Simulation summary

Q: What does MACE-MPA-0 (machine-learned potential) give for GePb7C7Sn in P3m1?
A: The cell volume V is 319.8 Å³ and the number of formula units Z is 1.

Task: estimate the optB88-vdW result for AlB2-type TiB2 in No. 191.
Answer: cell volume V 25.72 Å³ and number of formula units Z 1

Task: estimate the r²SCAN result for SrNbNO2 in No. 46.
Answer: cell volume V (Z = 4) 269.1 Å³

Task: estimate the HSE06 result for Nb2CoAl3 in R-3m.
Answer: cell volume V (hexagonal axes, Z = 3) 262.5 Å³